Computed values

When trigonal Nb4CN [P-3m1] is calculated with PBEsol+DMFT, the Sommerfeld coefficient γ is 7.572 mJ/(mol K²).
We ran r²SCAN+rVV10 on a-As23Te77 (remark: a learned potential made the glass) and found that its vibrational entropy S_vib at 300 K is 5.94 k_B per atom and its zero-point energy per atom is 18.4 meV/atom.